Calculated properties

Calculations on CoAl in No. 198 with DFT-r2SCAN yield a unit cell volume of 94.56 Å³, a number of atoms in the cell of 8 and a volume per atom of 11.82 Å³. With DFT-r2SCAN, we obtain for PtB in No. 194 a unit cell volume of 44.00 Å³ and a number of formula units Z of 2.